First-principles data

Task: estimate the r2SCAN+U result for BaFeAlO4 [C2, no. 5].
Answer: calculated least direct gap 3.67 eV

Task: estimate the DFT (PBE) result for ordered CuBr0.2Cl0.8 [I-4, no. 82].
Answer: calculated least direct gap 0.52 eV

Q: What does hybrid DFT (HSE06) give for LiMnGeF7 [Pnn2, no. 34]?
A: The calculated least direct gap is 4.98 eV.

Q: What does HSE06+D3 give for BiSbBr6 [R3]?
A: The calculated least direct gap is 3.13 eV and the density is 5.05 g/cm³.